DFT results

Q: What does revPBE give for La2 Lu1 O6 Y1 [No. 6]?
A: The unit cell volume is 154.7 Å³ and the number of formula units Z is 1.